DFT results

BEEF-vdW run on wurtzite MgSe [P63mc] finished: conventional cell volume (Z = 2) = 108.6 Å³
r²SCAN run on CoAlSi [P21/m] finished: volume of the conventional unit cell (6 atoms) = 80.39 Å³
GGA-PBE run on TaNiGe [Pnma] finished: conventional cell volume (Z = 4) = 171.5 Å³
HSE run on Rb2NaAsCl6 [Fm-3m] finished: unit cell volume = 1143 Å³, number of formula units Z = 4, volume per atom = 28.57 Å³
HSE run on SrBe2N2 [I4/mcm] finished: unit cell volume (Z = 4) = 235.6 Å³
RPBE run on KZnF3 fluoroperovskite finished: unit cell volume (5 atoms) = 74.67 Å³
MACE-MPA-0 (machine-learned potential) run on PbCu2O2 [I41/amd] finished: cell volume V = 308.7 Å³, number of atoms in the cell = 20
r²SCAN run on ScAlN2 [P3m1] finished: unit cell volume (8 atoms) = 99.06 Å³